* triclinic NiO<sub>10</sub>Se<sub>2</sub>V<sub>2</sub> (space group P-1), gap: own, wavelength: 496, thickness: 200: r2SCAN+U with independent particles and r2SCAN+U's gap, at long wavelengths static refractive index in the independent-particle approximation 2.39, long-wavelength birefringence in the independent-particle approximation 0.287